Ba₆HfO₈ (Fm3̄m) was studied in r2SCAN meta-GGA, where its electron effective mass equals 0.64 m_e. Ge₃(BF₄)F₅ (P2₁/c) was studied in r2SCAN+rVV10, where its electron effective mass equals 5.70 m_e. Within r2SCAN+rVV10, bromine monochloride (BrCl) (Cmcm) is found to have an electron effective mass of 1.80 m_e. NaV₃O₆ (P1̄) was studied in r2SCAN+U, where its electron effective mass equals 16.00 m_e. CdHfN2 (R-3m) was studied in r2SCAN meta-GGA, where its electron effective mass equals 0.42 m_e. Within r2SCAN+U, orthorhombic perovskite lanthanum chromite is found to have an electron effective mass of 1.10 m_e. Rb₂Zr₆O₁₃ (C2/m) was studied in r2SCAN meta-GGA, where its electron effective mass equals 3.00 m_e. Within HSE06 hybrid DFT, Ti₃RuO₈ (Immm) is found to have an electron effective mass of 1.00 m_e. CrInO4 (P-3m1) was studied in DFT (PBEsol), where its electron effective mass equals 2.96 m_e. Within r2SCAN meta-GGA, ordered In₀.₂₅Ga₀.₇₅P₀.₂₅Sb₀.₇₅ (Amm2) (remark: doubtful: the gap is so narrow that the bands may be inverted) is found to have an electron effective mass of 0.03 m_e. Within r2SCAN meta-GGA, Y₂PdZnO₆ (R3̄) is found to have an electron effective mass of 2.22 m_e. Within r2SCAN+rVV10, CsRb₂TeF (P4/mmm) is found to have an electron effective mass of 0.30 m_e. Within r2SCAN meta-GGA, Ce₃AgGeS₇ (P6₃) is found to have an electron effective mass of 36.00 m_e. Y₂SnS₄ (C2/m) was studied in r2SCAN meta-GGA (remark: doubtful), where its electron effective mass equals 0.64 m_e. PrZr₂F₁₁ (Ibam) was studied in r2SCAN meta-GGA, where its electron effective mass equals 3.10 m_e. Within rMS-RPBEl, kesterite Ag₂ZnSiSe₄ is found to have an electron effective mass of 0.12 m_e. TlTiO(PO4) (Pna21) was studied in r2SCAN meta-GGA, where its electron effective mass equals 4.90 m_e. Ca₃AsBr₂Cl (P4/mmm) was studied in r2SCAN+rVV10, where its electron effective mass equals 0.47 m_e. NaGeOsO5 (C2/c) was studied in r2SCAN meta-GGA, where its electron effective mass equals 1.70 m_e. GeAs2Te4 (R-3m) was studied in r2SCAN+rVV10 (remark: doubtful: the gap is so narrow that the bands may be inverted), where its electron effective mass equals 0.05 m_e. Within r2SCAN+rVV10, BaPdSe₂ (Cmcm) is found to have an electron effective mass of 0.45 m_e. SrMgC₂O₆ (R3̄) was studied in TASK, where its electron effective mass equals 1.71 m_e. Within r2SCAN+rVV10, WMoTe3Se (P3m1) is found to have an electron effective mass of 0.68 m_e. In7IrVO8 (F-43m) was studied in r2SCAN meta-GGA, where its electron effective mass equals 0.30 m_e.